Computed values

Nb5Se2S2 (C2/m, No. 12) by r²SCAN+rVV10 => magnetic moment per formula unit 0.00 μB
Zr3PtB3 (P2/m) by DFT-r2SCAN (remark: the magnetic order is undecided) => magnetic moment 0.08 μB per formula unit
ZrAgO3 (Pc, No. 7) by DFT-r2SCAN => net magnetic moment 0.00 μB per formula unit
Dy2O3 (Ia-3, No. 206) by DFT (LDA) (remark: 4f moments left out) => total spin moment per formula unit 0.00 μB
Fe3Ge (P63/mmc) by DFT (LDA) => magnetic moment 3.88 μB/formula unit
inverse Heusler CoMn2Sb by DFT-HSE06 (remark: doubtful; other calculations of this phase find no net moment) => magnetic moment 4.00 μB/formula unit
LaHTe (P-6m2, No. 187) by DFT-PBE => net moment per formula unit 0.00 μB
Be5HgI12 (I222, No. 23) by DFT-r2SCAN => net moment 0.00 μB/formula unit
PdNi2Co2As (Cmcm, No. 63) by DFT-PBEsol (remark: the magnetic order is undecided) => total moment μ_tot 3.82 μB per formula unit
UBr3F (C2/m, No. 12) by r²SCAN+D4 (remark: the magnetic order is undecided) => total spin moment 2.0 μB per formula unit
CoFe3B3 (Cmcm, No. 63) by DFT-r2SCAN (remark: the magnetic order is undecided) => total spin moment per formula unit 7.20 μB
Ti3ZnAl (Cmmm) by DFT-r2SCAN => magnetic moment 0.00 μB per formula unit
Ru2LaKO6 (P4/mmm, No. 123) by AM05 (remark: doubtful) => total spin moment 0.24 μB per formula unit
Ba2OBr2 (Ibam, No. 72) by DFT-r2SCAN => net magnetic moment 0.00 μB per formula unit
Sr2CoIn2O6 (C2/m) by DFT-PBEsol (remark: another spin order may be lower) => total spin moment 3.10 μB/formula unit
FeDy2C4 (Ibam, No. 72) by DFT-r2SCAN (remark: 4f moments left out) => total spin moment per formula unit 0.00 μB
AlOF (Pnma, No. 62) by r²SCAN+rVV10 => total spin moment 0.00 μB per formula unit
NbVO4 (C2/m, No. 12) by DFT-PBEsol (remark: other calculations of this phase find no net moment) => net magnetic moment 1.99 μB per formula unit
hexagonal NiAgO2 (P6_3/mmc, No. 194) by r²SCAN+U => total magnetic moment per formula unit 1.0 μB
CdMnTe2 (Pmn21) by WC (remark: not the ground state) => magnetic moment 4.99 μB/formula unit
NbRbOF4 (C2, No. 5) by DFT-r2SCAN => total spin moment per formula unit 0.00 μB
Pb7Pt3 (Im-3m, No. 229) by DFT-r2SCAN => magnetic moment 0.00 μB/formula unit
double perovskite FeNaCs2Cl6 (Fm-3m, No. 225) by DFT-PBE (remark: in its own antiferromagnetic order) => total magnetic moment per formula unit 0.00 μB
ZnPt2Fe (P4/mmm, No. 123) by WC => total spin moment 3.40 μB per formula unit
AlMoCo6 (P-6m2) by DFT-PBEsol (remark: another spin order may be lower) => net magnetic moment 4.51 μB per formula unit
Ag3YCl6 (R-3, No. 148) by r²SCAN+rVV10 => magnetic moment 0.00 μB/formula unit
V2CrCa2O9 (P2_1, No. 4) by DFT-r2SCAN (remark: another spin order may be lower) => total spin moment 2.00 μB per formula unit
NiPtCo2Cu2 (P4/mmm, No. 123) by r²SCAN+SOC (remark: another spin order may be lower) => total moment μ_tot 4.40 μB per formula unit
InCu2BS4 (I-4, No. 82) by DFT-HSE06 => total moment μ_tot 0.00 μB per formula unit
KPb2O4 (P2/m) by DFT-r2SCAN => total magnetic moment per formula unit 0.00 μB
NiCu5Al6 (P-3m1) by DFT-r2SCAN => net magnetic moment 0.00 μB per formula unit
CuYTeSe (Pnma, No. 62) by DFT-r2SCAN => magnetic moment 0.00 μB/formula unit